{"formula": "PuGa2", "sg": "P6/mmm", "xc": "r2SCAN", "density [g/cm³]": 10.5, "observed": "density = 9.77 g/cm³ (AlB2 type, X-ray)"}
{"formula": "tetragonal BaUP2S8", "sg": "P42/mbc", "xc": "r²SCAN+rVV10", "field gradient Vzz (Ba) [×10²¹ V/m²]": 4.56, "field gradient's asymmetry (Ba)": 0.05, "quadrupole coupling size (Ba) [MHz]": 26.0, "highest NQR line (Ba) [MHz]": 13.0, "field gradient Vzz (P) [×10²¹ V/m²]": -1.80, "field gradient's asymmetry (P)": 0.02}
{"formula": "hexagonal HfAuAl", "sg": "P-62m", "xc": "r2SCAN", "colour CIELAB (L*)": 77, "colour CIELAB (a*)": 2, "colour CIELAB (b*)": -1, "colour CIELAB (C*)": 2}
{"formula": "rhombohedral GaAlO3", "sg": "R32", "xc": "G₀W₀@r²SCAN", "calculated excess of the least direct gap over the band gap by G0W0, before the exciton [eV]": 0.16}
{"formula": "trigonal CsTh2TeSe2", "sg": "P-3m1", "xc": "r2SCAN", "magnetic moment [μB/atom]": 0.00}
{"formula": "La2ZnVO6", "sg": "P21/c", "xc": "r²SCAN+U", "electrons per atom (filled shells, La 5d)": 1.1, "band centre from the valence band top (filled shells, La 5d) [eV]": -3.99, "electrons per atom (filled shells, La 4f)": 0.2, "band centre from the valence band top (filled shells, La 4f) [eV]": -2.98, "electrons per atom (filled shells, Zn 3d)": 9.9, "band centre from the valence band top (filled shells, Zn 3d) [eV]": -5.59}
{"formula": "monoclinic Zn2CrF6", "sg": "P21/c", "xc": "r²SCAN+U", "effective density of valence states at 300 K [per cm³]": 1.4e+21, "distance to the next valence band of its spin [eV]": 0.00}
{"formula": "tetragonal BaMg2AgAu", "sg": "I4mm", "xc": "r2SCAN", "formation energy [eV/atom]": -0.43}
{"formula": "tuite (Ca3(PO4)2)", "xc": "r2SCAN", "electron effective mass [m_e]": 1.70}
{"formula": "GaAs(110) with a Cu2ZnGeSe4(001) overlayer, lattice match 2", "xc": "r²SCAN+rVV10", "work of separation [J/m²]": 0.513, "shortest distance across [Å]": 2.38, "interface dipole [eV]": -0.0579}
{"formula": "MgCu5Ga2", "sg": "P4/mmm", "xc": "r2SCAN", "interband ε2 (3 eV)": 16, "interband ε2 (5 eV)": 6.3}
{"formula": "hexagonal RbBaP", "sg": "P63/mmc", "xc": "AM05", "electron effective mass [m_e]": 0.28}
{"formula": "wolframite-type MgWO4", "sg": "P2/c", "case": "holes", "xc": "r²SCAN with spin–orbit coupling", "highest power factor over relaxation time (300 K) [×10¹⁰ W/(m K² s)]": 24, "highest power factor over relaxation time (600 K) [×10¹⁰ W/(m K² s)]": 36, "highest power factor over relaxation time (900 K) [×10¹⁰ W/(m K² s)]": 37}
{"formula": "monoclinic Li4ZnSeO6", "sg": "C2", "xc": "r²SCAN with spin–orbit coupling", "valence spin splitting [meV]": 4, "conduction spin splitting [meV]": 0.00}
{"formula": "Y6Rh2S", "sg": "P21/c", "xc": "r2SCAN", "magnetisation [T]": 0.052, "spin polarisation at Fermi level [%]": 5}
{"formula": "tetragonal Y2RuZnC", "sg": "P4/mmm", "xc": "PBEsol", "bulk modulus [GPa]": 119}
{"formula": "MgHgTe2", "sg": "R3m", "xc": "r²SCAN+rVV10", "formation energy [eV/atom]": -0.58}
{"formula": "post-perovskite MgGeO3", "sg": "Cmcm", "case": "O vacancy, 8f site at (0, 0.37, 0.56)", "xc": "DD-RSH-CAM", "remark": "further charges may be stable", "transition level above valence band (+2/0) [eV]": 4.24, "transition level below conduction band (+2/0) [eV]": 2.00, "transition level above valence band (0/-2) [eV]": 5.48, "transition level below conduction band (0/-2) [eV]": 0.76}
{"formula": "AlCrTiO6", "sg": "P42nm", "xc": "r²SCAN+U", "states at the Fermi level [per eV per atom]": 0.047}
{"formula": "(11-1)-oriented monoclinic TiAl2 surface", "sg": "C2/m", "xc": "PBEsol", "surface energy [J/m2]": 1.62}
{"formula": "orthorhombic Gd2TiO5", "case": "at 600 kelvin", "xc": "r2SCAN", "frequency below which heat is carried (50%) [cm-1]": 49, "frequency below which heat is carried (90%) [cm-1]": 186}
{"formula": "tetragonal RhPdZnAl", "sg": "P4mm", "xc": "r2SCAN", "bulk modulus [GPa]": 185}
{"formula": "monoclinic Rb8O3I2", "sg": "C2/m", "xc": "r²SCAN+rVV10", "energy above hull [meV/atom]": 54, "cohesive energy [eV/atom]": 2.67, "density [g/cm³]": 3.29, "formation energy with spin-orbit coupling [eV/atom]": -1.276}
{"formula": "GdY2Ni9", "sg": "R-3m", "case": "(10-14) surface", "xc": "r2SCAN", "surface energy [J/m2]": 1.86}